Simulation summary

tetragonal ordered Hf$_{0.5}$Zr$_{1.5}$Cu (space group #99) by DFT-r2SCAN => product of resistivity and electron mean free path along the least favourable axis 32.0 ×10⁻¹⁶ Ω m²
monoclinic C$_{12}$H$_{13}$Cl$_{3}$O (space group #4) by r2SCAN+rVV10 => hull distance 159 meV atom⁻¹, E$_{coh}$ per atom 4.66 eV atom⁻¹, mass density 1.52 g/cm3